| Compound | Symmetry | Case | Theory | Remark | Result |
|---|---|---|---|---|---|
| CuMn2InS4 | #121 | using the CuMn2InSe4 cell parameters | HSE06 | - | total magnetic moment per atom 0.0 μB/atom |
| Li3Ga | #225 | - | HSEsol | - | lowest zone-center optical phonon frequency (negative if imaginary) 209.9 1/cm |
| Cu2Mg3(AsO4)3 | #15 | - | r2SCAN | - | electron effective mass 35.00 m0 |
| FeNbTe2 | #14 | - | r²SCAN+SOC | - | Fe orbital magnetic moment (spin quantization axis along b) 0.078 μ_B |
| InGaZnO4 | #10 | Al_Zn–Ga_Zn center, ordered arrangement of the alloy atoms | r2SCAN | - | association energy for Al_Zn^• + Ga_Zn^• → (Al_Zn-Ga_Zn)^•• (energy released on pairing) -0.42 eV |
| La2FeAlO6 | #12 | - | r2SCAN | - | volume per atom 12 Å³/atom |
| TiCoRuAl | #216 | mobile electrons | r²SCAN+SOC | The undoped crystal's own electrons and holes change the coefficient by 10 μV/K or more up to 10¹⁹ per cm³ at 300 K, up to 10²⁰ at 600 K and up to 10²¹ at 900 K, and the second set's often at heavier doping and lower temperature too. Those values, of which some even have their sign reversed, hang on the gap, and on giving electrons and holes the same relaxation time. HSE06 gives these bands a gap of 0.80 eV | 900 K Seebeck coefficient when doped to 1e+18 carriers per cubic centimeter 12 μV K⁻¹; 900 K Seebeck coefficient when doped to 1e+19 carriers per cubic centimeter 4 μV K⁻¹; 900 K Seebeck coefficient when doped to 1e+20 carriers per cubic centimeter -75 μV K⁻¹; 900 K Seebeck coefficient when doped to 1e+21 carriers per cubic centimeter -164 μV K⁻¹ |
| Li16Tl15Zn16PdS32 | #1 | - | r²SCANh | the magnetic order is undecided | total magnetic moment per atom 0.0 μB/atom |
| wittichenite BiCu3S3 | - | S_i center, under the most favorable growth conditions for the defect | r²SCAN with HSE06 band edges | further charges may be stable | E_f(q = 0, EF = E_VBM) 1.66 eV; E_f(q = -2, EF = E_VBM) 4.28 eV |
| Tl2ZrO3 | #62 | - | r2SCAN | - | crystal density 7.77 g/cm3; crystal binding energy relative to isolated atoms 5.23 eV atom⁻¹ |
| LiThNSe | #166 | - | r2SCAN | - | E_form -1.9 eV atom⁻¹ |
| ordered CuAlS1.5Te0.5 | #5 | +2.25% equibiaxial strain in (100), other strain components zero | r2SCAN | - | total energy per atom referenced to zero strain 9.973 meV/atom; ⟨σ∥⟩ (tension positive) 3.291 GPa |
| antifluorite Na2Se | Fm-3m | interstitial Se | r²SCAN+rVV10 with HSE06 band edges | further charges may be stable | number of singly occupied orbitals in the +2 charge state 0.00; number of singly occupied orbitals in the 0 charge state 0.00; number of singly occupied orbitals in the -1 charge state 1; number of singly occupied orbitals in the -2 charge state 0.00 |
| PtSnS3 | #62 | - | r²SCAN+rVV10 | - | average Bader volume of Pt 16.0 Å³; average Bader volume of Sn 22.0 Å³; average Bader volume of S 21.8 Å³ |
| NaHgPO4 | #63 | S_O center (site 2 of 2), 1 of 16 replaced | HSE06 | - | calculated maximum gap around the Fermi energy 2.229 eV; calculated HOMO-LUMO energy gap ΔEHL 2.229 eV |
| ordered LaGa0.5Al3.5 | #99 | - | r2SCAN | - | real part of the dielectric function at 633 nm -4.0; ε2 at 633 nm 25 |
| ordered KMg0.5Zn1.5F6 | #166 | - | r2SCAN | - | Zn quadrupolar asymmetry parameter ηQ 0.56; Zn quadrupolar coupling magnitude 2.93 MHz; frequency of the uppermost Zn NQR line 0.834 MHz |
| Ta6O13(TeO3)2 | P63/m | - | r²SCAN+rVV10 shifted to the HSE06 gap | - | refractive index at 589 nm (E ⊥ c) 2.25; nc(589 nm) 2.24 |
| SrZrO3 | #62 | - | r²SCAN shifted to the HSE06 gap | - | n(0) 1.98; electronic part of the relative permittivity (εel) 3.93; index of refraction n for 589 nm light 2.02; birefringence in the long-wavelength limit 0.010; Δn(589 nm) 0.011; Abbe value 38 |
| RbScGeTe3 | #11 | - | r²SCAN+rVV10 | - | electron effective mass 0.37 m0 |
| Nb2Fe | #139 | - | PBEsol | - | calculated band gap 0.0 eV |
| Ta2VO6 | #12 | - | TM | - | total magnetic moment per atom 0.3 μB/atom |
| Rb2AgRhF6 | Fm-3m | - | r2SCAN | - | B0 57 GPa |
| Fm-3m CsH(100)/F-43m BAs(110) heterostructure | - | - | r²SCAN+rVV10 with HSE06 band edges | - | valence-band offset (CsH minus BAs) 0.59 eV; conduction-band offset (CsH minus BAs) 2.06 eV |